First-principles data

Ba2PaZrO6 (P4/mmm)
functional: r²SCAN
average QTAIM charge of Ba: 1.57 e
average QTAIM charge of Pa: 2.68 e
average QTAIM charge of Zr: 2.55 e
average QTAIM charge of O: -1.39 e

BaPbF6 (R-3)
functional: TPSS
ΔEf: -2.73 eV/atom

Tl2NpW3O12 (R-3m)
functional: r²SCAN
energy above the hull (EAH): 52 meV atom⁻¹
E_coh per atom: 6.00 eV/atom
mass per unit volume: 7.79 g/cm^3
ΔEf with SOC: -2.274 eV/atom

zinc-blende CdTe, interstitial Cd, optimal growth conditions for forming the defect
functional: r2SCAN+rVV10 with HSE06 band edges
remark: further charges may be stable
defect formation energy with EF halfway between the VBM and CBM: 1.04 eV

Ba6IrPdAg2 (R3)
functional: r²SCAN
Ba 5d projected DOS at the Fermi level (states/eV per Ba atom): 0.74
Ir 5d projected DOS at the Fermi level (states/eV per Ir atom): 0.17
Pd 4d projected DOS at the Fermi level (states/eV per Pd atom): 0.060
Ag 4d projected DOS at the Fermi level (states/eV per Ag atom): 0.018

RhCuGa6 (Cmmm)
functional: r²SCAN
calculated VBM–CBM gap: 0.00 eV

SrZrO3/CaZr0.5Sn0.5O3 interface grown on KTaO3(001)
functional: a dielectric-dependent hybrid with spin–orbit coupling
VBM of SrZrO3 relative to CaZr0.5Sn0.5O3: 0.162 eV
calculated band gap of SrZrO3: 5.897 eV
calculated band gap of CaZr0.5Sn0.5O3: 6.653 eV

Rb2CdI3Cl (Immm)
functional: LDA
average high-frequency dielectric constant: 3.757
mean long-wavelength refractive index: 1.938
lowest zone-centre optic mode frequency (negative when imaginary): -34.52 cm-1